Computed values

| Compound | Symmetry | Case | Theory | Remark | Result |
|---|---|---|---|---|---|
| CeCoK$_2$O$_4$ | I$\bar{4}$, no. 82 | - | r2SCAN+U | - | Co–O nearest-neighbor distance 1.98 Å; Ce–O nearest-neighbor distance 2.12 Å; K–O nearest-neighbor distance 2.68 Å |
| AlCaZn | Imm2, no. 44 | - | r2SCAN | - | bandwidth of hyperbolic dispersion 0.00 eV; average interband ε₂ between 800 and 2500 nm 32 |
| H$_6$KRhSr | F$\bar{4}$3m, no. 216 | +3% biaxial strain in the (110) plane, other dimensions held | PBEsol | without LO-TO splitting | highest optical phonon frequency at Γ 1870 cm-1 |
| Ba$_2$PtSn$_6$ | P$\bar{3}$m1, no. 164 | - | r2SCAN | - | avg. Bader vol. (Ba) 28.1 Å³; avg. Bader vol. (Pt) 26.1 Å³; avg. Bader vol. (Sn) 30.2 Å³ |
| NaO$_6$RbTa$_2$ | P4/mmm, no. 123 | - | r2SCAN | - | computed band-gap energy 2.64 eV |
| MnPaRbSe$_3$ | Cmcm, no. 63 | - | r2SCAN+rVV10 | - | absolute local spin moment on Mn including SOC 3.82 μB; absolute local spin moment on Pa including SOC 0.93 μB; net μ$_{spin}$ (SOC) 3.07 μB per formula unit |
| O$_{16}$V$_{13}$ | C2, no. 5 | element: Li | r2SCAN | - | maximum lattice strain upon complete lithium intercalation 1.7 %; theoretical specific capacity for lithium insertion 29 mAh/g |
| amorphous Ti$_{0.3}$Cu$_{0.2}$Ni$_{0.2}$Nb$_{0.15}$Zr$_{0.15}$ alloy | - | - | r2SCAN | a learned potential made the glass; not converged | Seebeck coefficient at 300 K 0.1 μV K⁻¹ |
| GeO2 | I-4m2 | at 300 K | r2SCAN | - | constant-volume heat capacity 1.69 MJ/(m³ K) |
| Nb$_4$Pt$_3$Rh | P4/mmm, no. 123 | (110) face, 9.9 Å film | PBEsol | - | near-Fermi-level density of states (DOS, window half-width ≈ 0.2 eV) 0.922 states/eV per atom |
| Cu$_2$IrO$_6$ | Pnnm, no. 58 | - | r2SCAN | - | elastic tensor component C$_{44}$ 71.7 GPa; elastic tensor component C$_{55}$ 74.3 GPa; elastic tensor component C$_{66}$ 42.9 GPa |
| a-As$_{0.18}$Se$_{0.82}$ | - | - | r2SCAN+rVV10 | a learned potential made the glass | isochoric specific heat capacity from harmonic phonons at 500 K 0.313 J g⁻¹ K⁻¹; isochoric specific heat capacity from harmonic phonons at 600 K 0.315 J g⁻¹ K⁻¹ |
| β-MgAgSb | P4/nmm | holes | HSE06 + spin-orbit coupling | - | S (300 K, doping 1e+18 cm⁻³) 7 μV K⁻¹; S (300 K, doping 1e+19 cm⁻³) 7 μV K⁻¹; S (300 K, doping 1e+20 cm⁻³) 8 μV K⁻¹; S (300 K, doping 1e+21 cm⁻³) 7 μV K⁻¹ |
| N$_3$S$_3$Sc$_4$Zr$_2$ | C2/c, no. 15 | - | r2SCAN | - | avg. Bader vol. (Sc) 9.7 Å³; avg. Bader vol. (Zr) 13.0 Å³; avg. Bader vol. (N) 14.4 Å³; avg. Bader vol. (S) 22.0 Å³ |
| Sc$_5$SeSn$_3$ | P6$_3$/mcm, no. 193 | - | r2SCAN | - | Im ε$_{inter}$ at ħω = 0.5 eV 47; Im ε$_{inter}$ at ħω = 0.75 eV 32; Im ε$_{inter}$ at ħω = 1 eV 24; Im ε$_{inter}$ at ħω = 1.25 eV 17; Im ε$_{inter}$ at ħω = 1.5 eV 17; Im ε$_{inter}$ at ħω = 2 eV 19 |
| Dy$_3$FO$_{12}$Se$_4$ | P6$_3$mc, no. 186 | at 300 K | r2SCAN | - | constant-volume heat capacity 2.04 MJ/(m³ K); cubic force at classical thermal amplitudes (% of harmonic) 15 |